MnVO4 [Pc] by r²SCAN+U shifted to the HSE06 gap -> refractive index in the long-wavelength limit 2.76, optical permittivity ε_opt 7.62, refractive index at 589 nm 3.64, zero-frequency electronic birefringence Δn(0) 0.379, birefringence value (Δn) at λ = 589 nm 0.861, optical absorption edge at 1 μm⁻¹ (direct transitions only) 1.89 eV
Sc2Br3Cl [C2/m] by r²SCAN+rVV10 shifted to the HSE06 gap -> refractive index in the long-wavelength limit 2.85, optical permittivity ε_opt 8.11, refractive index at 589 nm 2.35, zero-frequency electronic birefringence Δn(0) 1.498, birefringence value (Δn) at λ = 589 nm 1.046, optical absorption edge at 1 μm⁻¹ (direct transitions only) 0.96 eV
skutterudite iridium triphosphide [Im-3] by r²SCAN shifted to the HSE06 gap -> refractive index in the long-wavelength limit 3.46, optical permittivity ε_opt 12.0, refractive index at 589 nm 3.84, optical absorption edge at 1 μm⁻¹ (direct transitions only) 2.04 eV, theoretical absorption threshold measured from the band-gap energy 1.32 eV, optical absorption edge at 10 μm⁻¹ (direct transitions only) 3.00 eV
Ag2Ge3Br8 [C2/m] by r²SCAN+rVV10 shifted to the HSE06 gap -> refractive index in the long-wavelength limit 2.42, optical permittivity ε_opt 5.85, refractive index at 589 nm 2.60, zero-frequency electronic birefringence Δn(0) 0.039, birefringence value (Δn) at λ = 589 nm 0.058, Abbe number Vd 9.6
NaFe2Cl8 [C2/m] by r²SCAN+U+rVV10 shifted to the HSE06 gap -> refractive index in the long-wavelength limit 1.93, optical permittivity ε_opt 3.72, refractive index at 589 nm 1.80, zero-frequency electronic birefringence Δn(0) 0.464, birefringence value (Δn) at λ = 589 nm 0.535, optical absorption edge at 1 μm⁻¹ (direct transitions only) 1.84 eV
NaBa2Al2H11 [I4/mmm] by r²SCAN shifted to the HSE06 gap -> refractive index in the long-wavelength limit 1.86, optical permittivity ε_opt 3.45, refractive index at 589 nm 1.92, zero-frequency electronic birefringence Δn(0) 0.041, birefringence value (Δn) at λ = 589 nm 0.052, Abbe number Vd 21
TlAgMnCl6 [P312] by r²SCAN+U+rVV10 shifted to the HSE06 gap -> refractive index in the long-wavelength limit 2.34, optical permittivity ε_opt 5.47, refractive index at 589 nm 2.78, zero-frequency electronic birefringence Δn(0) 0.034, birefringence value (Δn) at λ = 589 nm 0.393, optical absorption edge at 1 μm⁻¹ (direct transitions only) 1.48 eV
AcSbBr6 [C2/m] by r²SCAN+rVV10 shifted to the HSE06 gap -> refractive index in the long-wavelength limit 2.14, optical permittivity ε_opt 4.58, refractive index at 589 nm 2.28, zero-frequency electronic birefringence Δn(0) 0.102, birefringence value (Δn) at λ = 589 nm 0.152, Abbe number Vd 10
Sc2GeO5 [C2/c] by r²SCAN shifted to the HSE06 gap -> refractive index in the long-wavelength limit 1.88, optical permittivity ε_opt 3.53, refractive index at 589 nm 1.91, zero-frequency electronic birefringence Δn(0) 0.039, birefringence value (Δn) at λ = 589 nm 0.042, Abbe number Vd 42
Tl4SnSe4 [P21/c] by r²SCAN+rVV10 shifted to the HSE06 gap -> refractive index in the long-wavelength limit 3.08, optical permittivity ε_opt 9.47, refractive index at 589 nm 3.83, zero-frequency electronic birefringence Δn(0) 0.077, birefringence value (Δn) at λ = 589 nm 0.197, optical absorption edge at 1 μm⁻¹ (direct transitions only) 1.80 eV
C22H18N4O2 [P-1] by r²SCAN+rVV10 shifted to the HSE06 gap -> refractive index in the long-wavelength limit 1.88, optical permittivity ε_opt 3.53, refractive index at 589 nm 1.99, zero-frequency electronic birefringence Δn(0) 0.391, birefringence value (Δn) at λ = 589 nm 0.525, optical absorption edge at 1 μm⁻¹ (direct transitions only) 2.46 eV
KCuIrBr6 [C2] by r²SCAN+rVV10 shifted to the HSE06 gap -> refractive index in the long-wavelength limit 2.17, optical permittivity ε_opt 4.71, refractive index at 589 nm 2.01, zero-frequency electronic birefringence Δn(0) 0.267, birefringence value (Δn) at λ = 589 nm 0.243, optical absorption edge at 1 μm⁻¹ (direct transitions only) 1.48 eV
Li4PrEr3Te8 [R-3m] by r²SCAN+rVV10 shifted to the HSE06 gap -> refractive index in the long-wavelength limit 2.78, optical permittivity ε_opt 7.74, refractive index at 589 nm 3.19, zero-frequency electronic birefringence Δn(0) 0.137, birefringence value (Δn) at λ = 589 nm 0.278, optical absorption edge at 1 μm⁻¹ (direct transitions only) 2.60 eV
K3PmBi2Se6 [C2/m] by r²SCAN+rVV10 shifted to the HSE06 gap -> refractive index in the long-wavelength limit 2.71, optical permittivity ε_opt 7.37, refractive index at 589 nm 3.04, zero-frequency electronic birefringence Δn(0) 0.251, birefringence value (Δn) at λ = 589 nm 0.395, optical absorption edge at 1 μm⁻¹ (direct transitions only) 2.98 eV
CsYW2O8 [P-3m1] by r²SCAN shifted to the HSE06 gap -> refractive index in the long-wavelength limit 1.70, optical permittivity ε_opt 2.90, refractive index at 589 nm 1.73, zero-frequency electronic birefringence Δn(0) 0.038, birefringence value (Δn) at λ = 589 nm 0.040, Abbe number Vd 40
Sr2ZrO2S2 [I4/mmm] by r²SCAN shifted to the HSE06 gap -> refractive index in the long-wavelength limit 2.19, optical permittivity ε_opt 4.80, refractive index at 589 nm 2.28, zero-frequency electronic birefringence Δn(0) 0.118, birefringence value (Δn) at λ = 589 nm 0.149, Abbe number Vd 18